First-principles data

According to r2SCAN with spin–orbit coupling, Ta2Rb3AsS11 (space group Cc) has a spin-splitting energy ΔE (VB) of 0.00 meV and a conduction-band spin splitting of 18 meV.